Calculated properties

crystal; symmetry; case; theory; remark; result
Ba₂CoNi₄Ge₄; No. 12; -; r2SCAN; -; formation energy -0.43 eV per atom
Fe₂Pd(P₂O₇)₂; No. 14; -; r2SCAN+U; -; "field gradient Vzz (Fe) 2.70 ×10²¹ V/m²; field gradient's asymmetry (Fe) 0.54"
CsGa(SeO₄)₂; No. 147; -; r2SCAN; -; "field gradient Vzz (Cs) 5.91 ×10²¹ V/m²; field gradient's asymmetry (Cs) 0.00; quadrupole coupling size (Cs) 0.490 MHz; highest NQR line (Cs) 0.105 MHz; field gradient Vzz (Ga) -0.42 ×10²¹ V/m²; field gradient's asymmetry (Ga) 0.00"
Ti₃Nb₂CN₄; No. 12; -; r2SCAN; -; net magnetic moment 0.00 μB per atom
YAu2Si2; I4/mmm; (103) surface, ending in Au over Si; r2SCAN; -; surface energy 0.86 J/m²
melt-quenched amorphous (La₂O₃)₀.₄₃₉(HfO₂)₀.₅₆₁; -; -; r2SCAN+rVV10; a learned potential made the glass; "mean Born charge (Hf) 4.80 e; mean Born charge (La) 4.14 e; mean Born charge (O) -2.60 e"
CdI2-type palladium ditelluride; -; In_Pd, on 1 of 9 sublattice sites; SevenNet-l3i5 (machine-learned potential); -; substitution energy 0.87 eV
ZrNiGe; P4/nmm; -; r2SCAN; -; density of states within about 0.4 eV of the Fermi level 0.541 states/eV per atom
I-42m Cu2ZnGeSe4(001) on I-42d SiO2(001); -; -; r2SCAN+rVV10; -; shortest distance across 1.93 Å
FeTi(PO₄)₂; No. 1; -; r2SCAN+U; -; net magnetic moment 0.00 μB per atom
HfZr₂C₂; No. 71; -; r2SCAN; -; "field gradient Vzz (Hf) 44.3 ×10²¹ V/m²; field gradient's asymmetry (Hf) 0.05; quadrupole coupling size (Hf) 3612 MHz; highest NQR line (Hf) 774 MHz; field gradient Vzz (Zr) -6.95 ×10²¹ V/m²; field gradient's asymmetry (Zr) 0.23"
GeSi38BC39As; P1; -; r2SCAN; -; calculated band gap 2.43 eV
Ba₆Bi₂NF; No. 225; -; r2SCAN+rVV10; -; field gradient Vzz (F) 0.00 ×10²¹ V/m²
La₂Co₂Ge₂N; No. 12; -; r2SCAN; -; states at the Fermi level 0.42 per eV per atom
CrMnPtGa; No. 216; -; r2SCAN; -; "log moment slope with log volume 0.85; hydrostatic bulk modulus 125 GPa"
Fd-3m LaRu2(111) on Fm-3m Au(111), fit 2; -; -; r2SCAN+rVV10; -; "work of separation 2.65 J/m²; shortest distance across 2.75 Å; contact potential -2.46 eV"